First-principles data

Within LDA+U, half-Heusler BiLuPt (F4̄3m) is found to have a volume of the unit cell of 278.6 Å³ and a number of atoms in the cell of 12.
Within HSE06, AgAuSn₄ (P4/mmm) is found to have a volume of the unit cell (6 atoms) of 153.2 Å³.
Within MACE-MPA-0+D3(BJ) (machine-learned potential), InO₃Y (R32) is found to have a conventional cell volume (hexagonal axes) of 418.6 Å³ and a number of atoms in the cell of 30.
cubic GeSe was studied in PBE, where its unit cell volume equals 181.7 Å³, its number of formula units Z equals 4 and its volume per atom equals 22.71 Å³.
HfZrC2 (R-3m) was studied in optB88-vdW, where its unit cell volume (hexagonal axes, 12 atoms) equals 154.1 Å³.
LuRhF6 (R-3) was studied in r2SCAN, where its unit-cell volume (hexagonal axes, Z = 3) equals 342.1 Å³ and its volume per atom equals 14.25 Å³.
Within MACE-MPA-0 (machine-learned potential), Pb₄SeTe₃ (Pm3̄m) is found to have a volume of the unit cell of 274.1 Å³, a number of formula units Z of 1 and a volume per atom of 34.26 Å³.
Re₃WZr₂ (P6₃/mmc) was studied in PBEsol, where its volume of the conventional unit cell (12 atoms) equals 208.6 Å³ and its volume per atom equals 17.38 Å³.
Within PBEsol, SrMn2SiGe (Cmcm) (remark: doubtful: it relaxed to a cell whose proportions differ from the given one's by over 8%) is found to have a unit cell volume (20 atoms) of 350.1 Å³.
Ga7AlS8 (P3m1) was studied in r²SCAN+D3(BJ), where its unit cell volume equals 344.7 Å³ and its number of atoms in the cell equals 16.
BiBrS (P2₁/m) was studied in r²SCAN+rVV10, where its unit-cell volume (Z = 2) equals 181.8 Å³ and its volume per atom equals 30.30 Å³.
Within MACE-MPA-0 (machine-learned potential), In₄Ir₆ScZr₃ (Pm) is found to have a unit cell volume of 266.2 Å³ and a number of formula units Z of 1.
Within revTPSS, HgMgSe₂ (R3m) is found to have a cell volume (hexagonal axes) of 338.3 Å³ and a number of formula units Z of 3.
AuInSc (P6̄2m) was studied in r2SCAN, where its unit cell volume equals 183.6 Å³ and its number of formula units Z equals 3.
Within PBEsol, Al₂KNaSi₂ (P4mm) is found to have a unit cell volume (6 atoms) of 137.4 Å³.
Within r2SCAN, Na3Bi3O8 (Pm) is found to have a volume of the conventional unit cell of 198.5 Å³ and a number of formula units Z of 1.
Within r2SCAN, Mo₄Ti (I4/m) is found to have a cell volume V (Z = 2) of 156.1 Å³ and a volume per atom of 15.61 Å³.
Co₉FePd₂ (P3m1) was studied in PBEsol, where its unit-cell volume (12 atoms) equals 135.8 Å³.
Within r2SCAN, AsB₄GaSb₄ (Cm) is found to have a cell volume of 380.1 Å³, a number of atoms in the cell of 20 and a volume per atom of 19.00 Å³.
tetragonal HfO₃Sr was studied in r2SCAN, where its volume of the conventional unit cell (20 atoms) equals 271.7 Å³ and its volume per atom equals 13.59 Å³.
Within r2SCAN, Ge₃LuO₉Rb₃ (P2₁2₁2₁) is found to have a conventional cell volume of 1165 Å³ and a number of formula units Z of 4.
Co₃IrZr₄ (Pmmm) was studied in r2SCAN, where its cell volume equals 135.4 Å³ and its number of atoms in the cell equals 8.
Within r²SCAN+SOC, Nb2W3Mo4 (P-3m1) is found to have a cell volume V of 145.5 Å³, a number of atoms in the cell of 9 and a volume per atom of 16.17 Å³.
Within SevenNet-0 (machine-learned potential), AlGa₄P₅ (Imm2) is found to have a cell volume V of 417.6 Å³ and a number of formula units Z of 2.